{"formula": "TiCo4Ga", "sg": "F-43m", "xc": "r2SCAN", "remark": "doubtful", "volume [Å³ per atom]": 12}
{"formula": "V4Mo", "sg": "R-3m", "case": "at 12 GPa", "xc": "r2SCAN", "volume [Å³ per atom]": 13}
{"formula": "Co₄PtNi", "sg": "Pmm2, no. 25", "xc": "BEEF-vdW", "volume [Å³ per atom]": 12}
{"formula": "Sr₂WTiO₆", "sg": "C2/m, no. 12", "case": "-1.6% uniaxial strain parallel to [100]", "xc": "PBEsol", "volume [Å³ per atom]": 12}
{"formula": "zinc-blende GaSb", "sg": "F-43m", "xc": "r2SCAN+D4", "volume [Å³ per atom]": 28}
{"formula": "Ba₂Au₃Pb₄As", "sg": "P-4m2, no. 115", "xc": "HSE06", "volume [Å³ per atom]": 29}
{"formula": "NaNpMo₂O₈", "sg": "I-4, no. 82", "xc": "r2SCAN", "volume [Å³ per atom]": 13}
{"formula": "Cs₃K₃Te₄Se₂", "sg": "P-62m, no. 189", "xc": "r2SCAN+rVV10", "volume [Å³ per atom]": 45}
{"formula": "La₆WO₁₂", "sg": "R-3, no. 148", "xc": "PET-OMAD-S (machine-learned potential)", "volume [Å³ per atom]": 16}
{"formula": "WMoTeSe₃", "sg": "P3m1, no. 156", "xc": "r2SCAN+rVV10", "volume [Å³ per atom]": 22}
{"formula": "SrCaRh₂Zn", "sg": "Imm2, no. 44", "xc": "AM05", "volume [Å³ per atom]": 21}
{"formula": "Ti₃ZnO", "sg": "Cmcm, no. 63", "xc": "r2SCAN", "volume [Å³ per atom]": 13}